{"formula": "Ta2RhAu", "sg": "P4/mmm", "xc": "DFT-r2SCAN", "average Bader volume per Ta atom [Å³]": 14.3, "average Bader volume per Rh atom [Å³]": 17.2, "average Bader volume per Au atom [Å³]": 19.9}
{"formula": "Li6Fe2O7", "sg": "P-1", "xc": "r2SCAN+U", "average Bader volume per Li atom [Å³]": 3.0, "average Bader volume per Fe atom [Å³]": 7.0, "average Bader volume per O atom [Å³]": 14.7}